Computed values

According to GGA-PBEsol, CrB-type nickel monoboride (external pressure of 6 GPa) has a lattice constant a of 2.867 Å, a unit-cell edge length b of 7.267 Å, a c-axis lattice parameter of 2.949 Å, a density of 7.512 g/cm3, a mean nearest-neighbour distance of 1.923 Å and a shortest Ni–X distance (X in the first shell) of 2.067 Å. When NiB (CrB type, Cmcm) at ambient pressure is measured, the density is 7.13 g/cm³. When NiB (oC8, Cmcm) is measured, a = 2.93 Å (on the paper's own axes).
According to GGA-PBEsol, zinc-blende ZnSe (F-43m) (+1% biaxial strain in the (111) plane) has a lattice constant a of 5.655 Å, a density of 5.302 g/cm3, a mean nearest-neighbour distance of 2.441 Å, a shortest Zn–X distance (X in the first shell) of 2.441 Å, a first-shell Zn bond distance (max.) of 2.452 Å and a perpendicular strain ε⊥ along the (111) normal of -0.659 %. In the lab, unstrained ZnSe (F-43m) shows a density of 5.27 g/cm³ (300 K). In the lab, unstrained ZnSe (cubic, F-43m) shows a = 5.669 Å.
According to GGA-PBEsol, NbGa3 (I4/mmm) has a lattice constant a of 3.773 Å, a c-axis lattice parameter of 8.677 Å, a density of 8.120 g/cm3 and a mean nearest-neighbour distance of 2.668 Å. Experiment gives NbGa3 (I4/mmm) a = 3.803 Å.
According to r²SCAN, Ba2CdGeO5 (Pmm2) has a lattice constant a of 4.068 Å, a unit-cell edge length b of 8.458 Å, a c-axis lattice parameter of 4.413 Å, a density of 5.902 g/cm3, a mean nearest-neighbour distance of 2.115 Å and a shortest O–X distance (X in the first shell) of 1.732 Å.